Within optB86b-vdW, a neutral Bi monovacancy in Na$_2$BiSbTe$_4$ [No. 10] (32-atom cell, from the pure elements) (remark: doubtful: it includes the strain energy of another functional's geometry) is found to have a defect formation enthalpy ΔH$_f$ of 3.23 eV.
Within r²SCAN, a neutral O monovacancy in silver disilicate [No. 12] (O-rich) is found to have a defect formation enthalpy ΔH$_f$ of 2.63 eV.
A neutral Ge vacancy in Mg2Rh3Ge2 [R-3m] (28-atom cell, from the pure elements) was studied in r2SCAN-L (remark: doubtful: it includes the strain energy of another functional's geometry), where its defect formation enthalpy ΔH$_f$ equals 2.40 eV.
Within r2SCAN+SOC, the neutral Vac_W defect (site 1 of 2) in TiNbW₂N₄ [No. 38] (24-atom supercell, referenced to the pure elements) (remark: doubtful: it includes the strain energy of another functional's geometry) is found to have a defect formation enthalpy ΔH$_f$ of 1.29 eV.
A neutral Au-on-Sn antisite in SrAu4Sn [F-43m] (24-atom cell, from the pure elements) was studied in r²SCAN (remark: doubtful), where its defect formation enthalpy ΔH$_f$ equals -0.09 eV.
Within rev-vdW-DF2, a neutral Cr monovacancy in Cr$_3$N [No. 149] (24-atom cell, N-rich) (remark: doubtful: it includes the strain energy of another functional's geometry) is found to have a defect formation enthalpy ΔH$_f$ of 1.31 eV.
Within r²SCAN, a neutral Ba vacancy in Ba2WO5 [Pnma] (site 4c at 0.02 0.25 0.21, Ba-rich) is found to have a defect formation enthalpy ΔH$_f$ of 8.56 eV.
Within SevenNet-0 (machine-learned potential), a neutral O vacancy in tetragonal ZrOS [P4/nmm] (24-atom cell, from the pure elements) is found to have a defect formation enthalpy ΔH$_f$ of 4.68 eV.
A neutral Sb monovacancy in Sr$_2$Pd$_4$CuSb$_3$ [No. 115] (site 2g at 0 0.5 0.87, Sb-rich) was studied in r²SCAN, where its defect formation enthalpy ΔH$_f$ equals 2.52 eV.
A neutral Ag vacancy in GdMgAg [P-62m] (site 2d at 1/3 2/3 0.5, Ag-rich) was studied in r²SCAN, where its defect formation enthalpy ΔH$_f$ equals 1.20 eV.
Within r2SCAN+rVV10, a neutral Se monovacancy in Y$_2$MgSe$_4$ [No. 227] (Se-rich) is found to have a defect formation enthalpy ΔH$_f$ of 4.75 eV.
A neutral Cl monovacancy in Rb$_2$MnHgCl$_6$ [No. 148] (30-atom cell, from the pure elements) was studied in r2SCAN+rVV10 (remark: not the ground state), where its defect formation enthalpy ΔH$_f$ equals 2.33 eV.